Crystal & Symmetry & Case & Method & Remark & Result \\
\hline
C$_{12}$H$_{10}$MgO$_5$S & C2/c & H monovacancy, 8f site at (0.19, 0.31, 0.2) & HSE06 & - & (0/−1) acceptor level above the valence band 2.95 eV; (0/−1) acceptor level below the conduction band 1.23 eV \\
Ag$_2$Al$_2$SeTe$_3$ & C2 & Mg replacing Al & r2SCAN+rVV10 with HSE06 band edges & - & (0/−1) acceptor level above the valence band 0.06 eV; (0/−1) acceptor level below the conduction band 2.00 eV \\
NO$_3$PSr$_2$ & Pnma & N-on-O antisite, on the 8d position, fractional coordinates 0.23, 0.53, 0.33 & HSE06 & - & (+1/0) donor level above the valence band 0.73 eV; (+1/0) donor level below the conduction band 4.52 eV; (0/−1) acceptor level above the valence band 1.37 eV; (0/−1) acceptor level below the conduction band 3.88 eV \\
wurtzite AlN & P6$_3$mc & complex formed by Ge replacing Al and Sc replacing Al & r²SCAN & some electrons of Ge_Al–Sc_Al(-2) may be the host's own & (−1/−2) double acceptor level above the valence band 4.96 eV \\
ordered GaAs$_{0.25}$P$_{0.75}$ & P$\bar{4}$3m & As-on-Ga antisite & HSE06 & - & (+2/+1) double donor level above the valence band 0.74 eV; (+2/+1) double donor level below the conduction band 1.20 eV; (+1/0) donor level above the valence band 1.11 eV; (+1/0) donor level below the conduction band 0.84 eV \\
CuInSiS4 & I-4 & In vacancy & r2SCAN with HSE06 band edges & further charges may be stable & (+1/−1) transition level above the valence band 0.88 eV; (+1/−1) transition level below the conduction band 1.84 eV; (−2/−3) triple acceptor level above the valence band 1.55 eV; (−2/−3) triple acceptor level below the conduction band 1.17 eV \\
N$_2$OSi$_2$ & Cmc2$_1$ & complex formed by a N monovacancy and H at an interstitial site & r²SCAN & v_N–H_i(0) can rearrange into a lower defect; v_N–H_i can rearrange into a lower defect & (+2/0) transition level above the valence band 1.12 eV; (0/−2) transition level above the valence band 4.38 eV \\
alpha-O$_8$W$_2$Zr & - & F replacing O, Wyckoff position 4a (0.48, 0.48, 0.48) & HSE06 & - & (+1/0) donor level above the valence band 4.01 eV; (+1/0) donor level below the conduction band 1.17 eV; (0/−1) acceptor level above the valence band 4.69 eV; (0/−1) acceptor level below the conduction band 0.50 eV \\
ordered MgTe$_{0.25}$Se$_{0.75}$ & R3m & Se self-interstitial & r2SCAN+rVV10 with HSE06 band edges & further charges may be stable & (0/−1) acceptor level above the valence band 2.00 eV; (0/−1) acceptor level below the conduction band 0.46 eV; (−1/−2) double acceptor level above the valence band 2.04 eV; (−1/−2) double acceptor level below the conduction band 0.41 eV \\
spinel Se$_4$Y$_2$Zn & - & Li replacing Zn & HSE06 & - & (0/−1) acceptor level above the valence band 0.05 eV; (0/−1) acceptor level below the conduction band 1.01 eV \\
Ca$_3$InP$_3$ & Pnma & C replacing P, 4c position, (x, y, z) = (0.05, 0.25, 0.37) & r2SCAN with HSE06 band edges & further charges may be stable & (0/−1) acceptor level above the valence band 0.08 eV; (0/−1) acceptor level below the conduction band 1.59 eV \\
BeSeO$_3$·H$_2$O & P2$_1$2$_1$2$_1$ & C replacing O, Wyckoff position 4a (0.21, 0.83, 0.88) & HSE06 & - & (−1/−2) double acceptor level above the valence band 3.59 eV; (−1/−2) double acceptor level below the conduction band 2.98 eV \\
Ag$_2$BaO$_2$ & I4$_1$/amd & N replacing O & HSE06 & - & (+1/0) donor level above the valence band 0.48 eV; (+1/0) donor level below the conduction band 2.58 eV; (0/−1) acceptor level above the valence band 1.50 eV; (0/−1) acceptor level below the conduction band 1.56 eV \\
AcO$_6$TmW & P312 & Mg replacing Ac & r2SCAN with HSE06 band edges & 4f levels left out & (0/−1) acceptor level above the valence band 1.12 eV; (0/−1) acceptor level below the conduction band 3.55 eV \\
AgS$_2$Sc & P$\bar{3}$m1 & Sr replacing Ag & HSE06 & further charges may be stable & (+1/0) donor level above the valence band 1.92 eV; (+1/0) donor level below the conduction band 0.01 eV \\
epsilon-Bi$_2$O$_3$ & - & Bi monovacancy & r2SCAN with HSE06 band edges & - & (+3/+2) triple donor level above the valence band 0.32 eV; (+3/+2) triple donor level below the conduction band 2.95 eV; (+2/+1) double donor level above the valence band 0.70 eV; (+2/+1) double donor level below the conduction band 2.58 eV; (+1/0) donor level above the valence band 1.09 eV; (+1/0) donor level below the conduction band 2.18 eV \\
amorphous Sc2O3 & - & O vacancy, mean over sites & HSE06 & this method failed its lab check; a learned potential made the glass & (−1/−2) double acceptor level above the valence band 5.27 eV; (−1/−2) double acceptor level below the conduction band 0.21 eV; (+2/0) transition level above the valence band 4.29 eV; (+2/0) transition level below the conduction band 1.20 eV; (0/−2) transition level above the valence band 5.15 eV; (0/−2) transition level below the conduction band 0.33 eV \\
N$_3$WY & C2/c & W monovacancy & r2SCAN with HSE06 band edges & further charges may be stable & (−1/−2) double acceptor level above the valence band 2.83 eV; (−1/−2) double acceptor level below the conduction band 0.54 eV; (−2/−3) triple acceptor level above the valence band 3.34 eV; (−2/−3) triple acceptor level below the conduction band 0.04 eV \\
quartz (O$_2$Si) & P3$_2$21 & complex formed by C replacing Si and Na at an interstitial site & PBE0 & the host may rearrange around C_Si–Na_i(-1); C_Si–Na_i can rearrange into a lower defect & (0/−1) acceptor level above the valence band 6.50 eV \\
zinc blende Si$_{0.5}$Ge$_{0.5}$ & - & complex formed by a Si monovacancy and F at an interstitial site, chemically ordered alloy & HSE06 & v_Si–F_i(-1) can rearrange into a lower defect; v_Si–F_i(-2) can rearrange into a lower defect & (−1/−2) double acceptor level above the valence band 1.03 eV; (−1/−2) double acceptor level below the conduction band 0.07 eV \\
ordered GaAs$_{0.75}$P$_{0.25}$ & P$\bar{4}$3m & O replacing P & DD-RSH-CAM & - & (+1/−1) transition level above the valence band 1.16 eV; (+1/−1) transition level below the conduction band 0.65 eV \\
Li$_4$P$_2$Sr & R$\bar{3}$m & Sr-on-Li antisite, 6c position, (x, y, z) = (0, 0, 0.43) & DD-RSH-CAM & - & (+1/0) donor level above the valence band 1.91 eV; (+1/0) donor level below the conduction band 0.03 eV \\
CdI2-type HfS$_2$ & - & S self-interstitial & DD-RSH-CAM & further charges may be stable & (+2/0) transition level above the valence band 0.28 eV; (+2/0) transition level below the conduction band 1.83 eV \\
Cu$_2$SiTe$_3$ & Cc & N replacing Te, Wyckoff position 4a (0.38, 0.08, 0.13) & HSE06 & - & (0/−1) acceptor level above the valence band 0.03 eV; (0/−1) acceptor level below the conduction band 0.84 eV \\